Simulation summary

compound	space group	case	functional	remark	result
LaPd₆Sb	P4/mmm	-	SCAN	-	density of states within about 0.2 eV of the Fermi energy 0.316 states/eV per atom
Fe₉Co₇(100) surface	Pm3̄m	-	DFT (r2SCAN)	-	surface energy σ 3.02 J/m^2
YNi3Si2	P6/mmm	-	DFT (r2SCAN)	metallic, and in good metals electrons carry most of the heat	K/G 1.96; v_l 6.54 km/s; transverse acoustic velocity 3.61 km/s; mean sound velocity v_m 4.02 km/s; characteristic Debye temperature Θ 500 K; theoretical minimum κ_L 1.3 W m-1 K-1
AgPd₂AuF₈	P1̄	-	r2SCAN+rVV10	-	avg. Bader vol. (Ag) 15.9 Å³; avg. Bader vol. (Pd) 15.9 Å³; avg. Bader vol. (Au) 18.3 Å³; avg. Bader vol. (F) 12.5 Å³
PrPdSb2	P4/nmm	-	r2SCAN+rVV10	-	mean net atomic charge of Pr from Bader analysis 1.54 e; mean net atomic charge of Pd from Bader analysis -0.60 e; mean net atomic charge of Sb from Bader analysis -0.47 e
IFCl2	P-1	-	PET-MAD-S 1.6+D3(BJ) (machine-learned potential)	without LO-TO splitting	highest phonon wavenumber at q = 0 (without LO–TO splitting) 520 1/cm
TiSn(PO4)2	P21/m	-	DFT (r2SCAN)	-	vibrational contribution to the free energy at 50 K 89 meV per atom; vibrational contribution to the free energy at 100 K 87 meV per atom; vibrational contribution to the free energy at 200 K 79 meV per atom; vibrational contribution to the free energy at 298 K 64 meV per atom; vibrational contribution to the free energy at 600 K -12 meV per atom; vibrational contribution to the free energy at 1000 K -164 meV per atom
Ca₃Ga₃SbSi₂O₁₄	P321	hole transport	r2SCAN + SOC	The holes are so heavy that they may hop rather than move in bands, which the calculation assumes	S at carrier concentration 1e+18 cm⁻³ and T = 300 K 802 uV/K; S at carrier concentration 1e+19 cm⁻³ and T = 300 K 603 uV/K; S at carrier concentration 1e+20 cm⁻³ and T = 300 K 405 uV/K; S at carrier concentration 1e+21 cm⁻³ and T = 300 K 206 uV/K
Al₂Ti₅N₃(011̄8) surface	R3̄m	-	DFT (r2SCAN)	-	work function Φ 3.47 eV
C2H5NO2	P1	at 4 GPa	HSE06+D3	-	calculated VBM–CBM gap 6.77 eV
WTi₂VC₄	R3̄m	Fe_W center, 1-in-4 replacement	hybrid DFT (HSE06)	-	energy of substitution 2.11 eV
CaAg2Au8	C2/m	-	DFT (r2SCAN)	-	real part of the dielectric constant at a wavelength of 633 nm -14; ε″(633 nm) 8.3
SrBi₆V₄O₂₀	P1̄	-	hybrid DFT (HSE06)	-	calculated VBM–CBM gap 4.04 eV
SrSnV₂O₈	C2/c	hole transport	r2SCAN + SOC	-	S at carrier concentration 1e+18 cm⁻³ and T = 300 K 702 uV/K; S at carrier concentration 1e+19 cm⁻³ and T = 300 K 503 uV/K; S at carrier concentration 1e+20 cm⁻³ and T = 300 K 308 uV/K; S at carrier concentration 1e+21 cm⁻³ and T = 300 K 129 uV/K
ScPt₆Cu	P4/mmm	-	DFT (r2SCAN)	-	partial DOS of Sc 3d states at E_F per eV and Sc atom 0.47; partial DOS of Pt 5d states at E_F per eV and Pt atom 0.93; partial DOS of Cu 3d states at E_F per eV and Cu atom 0.41
In₂Sb₂S₃Se₃	R3m	-2% equibiaxial strain in (0001)	r2SCAN+D3(BJ)	-	lowest zone-center optical phonon frequency (negative if imaginary) 17.84 1/cm
CsTl₂AsO₄	Imm2	-	DFT (r2SCAN)	-	minimum arsenic–oxygen bond distance d_min 1.70 angstrom; minimum thallium–oxygen bond distance d_min 2.50 angstrom; minimum cesium–oxygen bond distance d_min 2.98 angstrom
Fe₇Pd₆	Pbam	-	DFT (r2SCAN)	-	mean net atomic charge of Fe from Bader analysis 0.34 e; mean net atomic charge of Pd from Bader analysis -0.40 e
Cu₂HgSiTe₃S	Cm	-	HSE06 + SOC	-	intrinsic Seebeck coefficient at 600 K with DOS scattering -457 uV/K; intrinsic Seebeck coefficient at 900 K with DOS scattering -349 uV/K
BaGa2Se2Te2	Cccm	-	DFT (PBEsol)	-	lowest zone-center optical phonon frequency (negative if imaginary) 25.30 1/cm
CaYIr₄Ge₄	P4/mmm	-	DFT (r2SCAN)	-	mean net atomic charge of Ca from Bader analysis 1.43 e; mean net atomic charge of Y from Bader analysis 1.80 e; mean net atomic charge of Ir from Bader analysis -0.92 e; mean net atomic charge of Ge from Bader analysis 0.11 e
Bi₂NpMoO₈	Cmmm	-	DFT (r2SCAN)	-	net spin moment 0.00 Bohr magnetons per atom
LaSeS	I4/mmm	-	hybrid DFT (HSE06)	-	calculated VBM–CBM gap 0.00 eV
Ag₂Sn	C2/m	-	DFT (r2SCAN)	-	avg. Bader vol. (Ag) 18.9 Å³; avg. Bader vol. (Sn) 21.9 Å³